| Formula | Space group | Method | Mean atomic volume [Å^3/atom] |
|---|---|---|---|
| orthorhombic CoW4Si2 | Cmmm, No. 65 | r²SCAN | 13.6 |
| 3R-Ta2CS2 | R-3m | vdW-DF-cx | 15.7 |
| monoclinic SnTiMg2Cu4S2Te6 | Cm, No. 8 | r²SCAN | 26.7 |
| tetragonal Ru2YbP2 | I4/mmm, No. 139 | r²SCAN | 15.6 |